[r2SCAN meta-GGA] orthorhombic InBr (space group Cmcm): cell volume V (8 atoms) = 260.1 Å³
[PET-OMat-S (machine-learned potential)] monoclinic Tl2Ge2Br3I3 (space group Cm): cell volume V = 881.3 Å³, number of atoms in the cell = 20
[r2SCAN meta-GGA] monoclinic CrRh2 (space group Cm): cell volume V (12 atoms) = 155.4 Å³
[DFT (PBEsol)] orthorhombic GaAlBN3 (space group Imm2): cell volume V (Z = 2) = 109.0 Å³
[r2SCAN meta-GGA] hexagonal MoBe4C3 (space group P63/mmc): cell volume V = 120.8 Å³, number of atoms in the cell = 16, volume per atom = 7.550 Å³
[r2SCAN+U+rVV10] monoclinic WMoO6 (space group P21/c): cell volume V = 392.6 Å³, number of formula units Z = 4, volume per atom = 12.27 Å³
[PET-OMat-S (machine-learned potential)] tetragonal ordered In0.75Ga0.25Se (space group I-42m): cell volume V (16 atoms) = 446.6 Å³, volume per atom = 27.91 Å³
[rigid-ion Morse (force field)] tetragonal CaZnO2 (space group P4/mmm): cell volume V (Z = 1) = 47.34 Å³